First-principles data

When Y8C3O [R-3m] is calculated with rev-vdW-DF2, the barrier to sliding is 11.04 meV/Å² and the barrier to sliding, at the harder gap if there are two is 11.04 meV/Å².

When Cs2BH4 [P21/m] is calculated with r2SCAN+rVV10, the barrier to sliding is 0.25 meV/Å² and the barrier to sliding, at the harder gap if there are two is 0.25 meV/Å².

We ran r2SCAN+D4 on Ge2SeS [Pmc21] and found that its barrier to sliding is 6.99 meV/Å² and its barrier to sliding, at the harder gap if there are two is 6.99 meV/Å².

We ran r2SCAN+D4 on Ti4Sb7Se17 [P1] and found that its barrier to sliding is 0.48 meV/Å² and its barrier to sliding, at the harder gap if there are two is 0.48 meV/Å².

When BSe [R3m] is calculated with r2SCAN+D4, the barrier to sliding is 0.85 meV/Å² and the barrier to sliding, at the harder gap if there are two is 0.85 meV/Å².

We ran r2SCAN+rVV10 on CrNiTe4 [P2/m] and found that its barrier to sliding is 5.60 meV/Å² and its barrier to sliding, at the harder gap if there are two is 5.60 meV/Å².

We ran r2SCAN+D4 on C2O [Cmcm] and found that its barrier to sliding is 2.65 meV/Å² and its barrier to sliding, at the harder gap if there are two is 2.65 meV/Å².

We ran r2SCAN+rVV10 on MgAl2S4 [P-3m1] and found that its barrier to sliding is 1.55 meV/Å² and its barrier to sliding, at the harder gap if there are two is 1.55 meV/Å².

When 2H-VTe2 [P63/mmc] is calculated with r2SCAN+rVV10, the barrier to sliding is 2.02 meV/Å² and the barrier to sliding, at the harder gap if there are two is 2.02 meV/Å².